Computed values

| Crystal | Symmetry | System | Method | Remark | Result |
|---|---|---|---|---|---|
| Sr3W2O9 | C2/c | self-trapped electron | r²SCAN | - | polaron stabilization energy 0.38 eV; energy level below the conduction band minimum 1.08 eV; distortion energy E_dist 0.70 eV |
| Sb₈Se₃S₉ | P1̄ | excess electron self-trapped as a small polaron | r2SCAN+rVV10 | no self-trapped carrier was found | polaron stabilization energy 0.00 eV |
| Y2ScN3 | P-3m1 | self-trapped electron | r²SCAN | no self-trapped carrier was found | polaron stabilization energy 0.00 eV |
| La₂SiO₅ | C2/c | self-trapped hole (STH) | r²SCAN | - | polaron stabilization energy 0.94 eV; energy level above the valence band maximum 2.51 eV; distortion energy E_dist 1.57 eV |
| pucherite (BiVO₄) | - | excess electron self-trapped as a small polaron | r²SCAN | - | polaron stabilization energy 0.60 eV; energy level below the conduction band minimum 1.52 eV; distortion energy E_dist 0.92 eV; barrier height for site-to-site hopping 0.32 eV |
| strontium aluminum fluoride SrAlF₅ | P2₁/c | self-trapped hole (STH) | r²SCAN | - | polaron stabilization energy 1.99 eV; energy level above the valence band maximum 4.68 eV; distortion energy E_dist 2.69 eV |
| KCu₄AsS₄ | P2₁ | excess electron self-trapped as a small polaron | r²SCAN | no self-trapped carrier was found | polaron stabilization energy 0.00 eV |
| CuHgSeBr | Pmma | self-trapped electron | r2SCAN+rVV10 | no self-trapped carrier was found | polaron stabilization energy 0.00 eV |